crystal, space group, system, method, result
clinopyroxene ZnCaGe2O6, C2/c, -, Boltzmann equation in r2SCAN, mean lattice thermal conductivity at 300 K by the Boltzmann equation in r2SCAN 4.17 W/(m K)
CsI2Br, Pnma, temperature: 300, Boltzmann equation in r2SCAN+rVV10, mean lattice thermal conductivity at 300 K by the Boltzmann equation in r2SCAN 0.33 W/(m K)
NaSbTeO6, P312, temperature: 300, Boltzmann equation in r2SCAN, mean lattice thermal conductivity at 300 K by the Boltzmann equation in r2SCAN 12.32 W/(m K)
MgDy2O2Cl4, P-3m1, temperature: 300, Boltzmann equation in r2SCAN+rVV10, "mean lattice thermal conductivity at 300 K by the Boltzmann equation in r2SCAN 9.29 W/(m K); lattice thermal conductivity in its worst direction at 300 K by the Boltzmann equation in r2SCAN 0.64 W/(m K); ratio of the lattice thermal conductivity in r2SCAN with dispersion forces at 300 K in the best direction to that in the worst 21.4; mean width of the phonons, as a share of their frequency, in r2SCAN with dispersion forces at 300 K 1.8 %; share of the lattice thermal conductivity that is tunnelling between modes at 300 K by the Boltzmann equation in r2SCAN 1 %"